DFT results

[PBEsol] trigonal HfZrCu₂Ga₂ (space group P3̄m1), 1 + 1 superlattice: density of states within about 0.4 eV of the Fermi energy = 0.656 states/eV per atom, GH = 78.05 GPa, E_Hill = 196.8 GPa, maximum zone-centre vibrational frequency of the computational cell = 257.2 cm-1, ν (Hill average) = 0.260, vL (polycrystal) = 5.083 km/s
[r²SCAN shifted to the HSE06 gap] MgPtCm2O6 (space group P21/c): n∞ = 2.24, optical dielectric constant = 5.02, n(589 nm) = 2.30, zero-frequency electronic birefringence Δn(0) = 0.034, birefringence value (Δn) at λ = 589 nm = 0.038, Abbe coefficient = 27
[r²SCAN] hexagonal Nb₄TiC₃ (space group P6₃/mmc), at 16 GPa: V/N = 12 Å³ per atom
[r²SCAN+U+rVV10] CsMnCl3 (space group Pm-3m): shear elastic modulus = 21.8 GPa, Young's modulus = 54.8 GPa, Poisson ratio = 0.26, D_calc = 3.70 g/cm³, hydrostatic bulk modulus = 37.7 GPa, A^U = 0.00; vs experiment: CsMnCl3 (CsMnCl3 I (rhombohedral, 9-layer), R-3m): density = 3.49 g/cm³ (X-ray density)
[r²SCAN] monoclinic Ba₂SiTe₄ (space group P2₁/m): V/N = 38 Å³ per atom
[r²SCAN] Au2InSn3 (space group Ibam): shortest Au–In bond length = 2.69 Å, shortest Au–Sn bond length = 2.83 Å
[r²SCAN with spin–orbit coupling] rhombohedral CuPO₃ (space group R3̄), electrons in the conduction band: maximum power factor per unit relaxation time (PF/τ) at room temperature = 3.9 ×10¹⁰ W/(m K² s), maximum power factor per unit relaxation time (PF/τ) at 600 K = 9.9 ×10¹⁰ W/(m K² s), maximum power factor per unit relaxation time (PF/τ) at 900 K = 15 ×10¹⁰ W/(m K² s)
[r²SCAN] Ca3AgO4 (space group Pm-3m): net magnetization = 0.0 Bohr magnetons per atom
[r²SCAN shifted to the HSE06 gap] monoclinic CaTa₂O₆ (space group C2/m): n∞ = 1.93, optical dielectric constant = 3.71, n(589 nm) = 1.96, zero-frequency electronic birefringence Δn(0) = 0.138, birefringence value (Δn) at λ = 589 nm = 0.147, Abbe coefficient = 42
[r²SCAN+rVV10] rhombohedral Rb₃LiU₃S₈ (space group R3̄m): hole eff. mass (ab plane) = 5.8 m₀
[r²SCAN] monoclinic BaCu₂F₈ (space group C2): 44 component of the elastic stiffness tensor in Voigt notation = 25.5 GPa, 55 component of the elastic stiffness tensor in Voigt notation = 25.4 GPa, 66 component of the elastic stiffness tensor in Voigt notation = 10.7 GPa, 15 component of the elastic stiffness tensor in Voigt notation = 10.1 GPa, 25 component of the elastic stiffness tensor in Voigt notation = 5.1 GPa, 35 component of the elastic stiffness tensor in Voigt notation = 9.9 GPa
[r²SCAN+rVV10] cubic NbMnRuGa (space group F4̄3m) (remark: doubtful): lowest optical phonon frequency at Γ (imaginary shown as negative) = 142.3 cm-1
[r²SCAN] trigonal TaZrC (space group P31m): e-ph resistivity at room temperature (I ∥ ab) = 120.8 μΩ·cm, c-axis ρe-ph at room temperature = 120.3 μΩ·cm, λe-ph = 0.658, electron mean free path at room temperature = 2.173 nm
[r²SCAN] orthorhombic Pd₅Sn (space group Cmme): Im ε_inter at ħω = 0.5 eV = 120, Im ε_inter at ħω = 0.75 eV = 64, Im ε_inter at ħω = 1 eV = 49, Im ε_inter at ħω = 1.25 eV = 36, Im ε_inter at ħω = 1.5 eV = 27, Im ε_inter at ħω = 2 eV = 18
[r²SCAN+rVV10] trigonal PbHg₂SSe₂ (space group P3m1) (remark: doubtful: it includes the strain energy of another functional's geometry): ΔEf = -0.3 eV per atom
[r²SCAN] monoclinic Ba₂ThRuO₆ (space group C2/m): calculated minimum vertical gap between the valence and conduction bands = 0.34 eV, bandgap calculated with spin–orbit coupling (SOC) = 0.32 eV
[r²SCAN] Ra2CaAmO6 (space group P21/c): ΔEf = -2.8 eV per atom
[r²SCAN-L] trigonal Cr₂WRh₉ (space group P3̄m1): calculated Eg = 0.0 eV
[PBE0] cubic SrF2 (space group Fm-3m): calculated minimum vertical gap between the valence and conduction bands = 9.84 eV
[r²SCAN] tetragonal Y₂Pd₉Cu (space group P4/mmm): saturation magnetisation μ_0M_s = 0.020 T, spin polarization at the Fermi level = -6 %
[r²SCAN+rVV10] glassy In₀.₄₂Zn₀.₃₅Ga₀.₂₃O₁.₃₂ (remark: a learned potential made the glass): harmonic heat capacity at 500 K = 0.487 J/(g K), harmonic heat capacity at 600 K = 0.501 J/(g K)
[r²SCAN] beta-PaH₃ (space group Pm3̄n): density of states at the Fermi level with spin-orbit coupling = 0.79 per eV per atom
[PBEsol] NaLiHfF6 (space group P312) (remark: without LO-TO splitting): maximum zone-center phonon frequency (no LO-TO splitting) = 578 cm-1
[r²SCAN] hexagonal Ti₂Fe₃Ga (space group P6₃/mmc): distance between nearest iron atoms = 2.34 Å, shortest Fe–Ga bond length = 2.46 Å, shortest Ti–Fe bond length = 2.83 Å